Cu4Zn3Ga2 (R-3m) by DFT-r2SCAN => ΔE_f -0.10 eV/atom
Pd2Pt8Ge (C2/m) by DFT-r2SCAN => g(E_F) 1.05 per eV per atom
LaSe (100) grown on La2SiO5 (010) by r2SCAN+rVV10 => minimum atom–atom distance between film and substrate 2.42 Å, interface dipole potential step ΔV 0.624 eV
La3Y7 (C2/m, #12) by DFT-r2SCAN => g(E_F) 1.15 per eV per atom
CuInMo2O8 (C2/c, #15) by DFT-r2SCAN => ΔE(VB1–VB2) 0.11 eV
Ca2Rh5GeSi2 (P4/mbm) by DFT-r2SCAN => energy width ΔE of the hyperbolic window 0.00 eV, average interband contribution to Im(ε) in the 800–2500 nm range 28
Co2U (Fd-3m, #227) by DFT-r2SCAN => magnetisation μ_0M 0.23 T, electron spin polarisation at ε_F 20 %
As2PSr6Te (P21/c, #14) by r2SCAN+rVV10 => Fermi-level DOS including spin-orbit effects 0.15 per eV per atom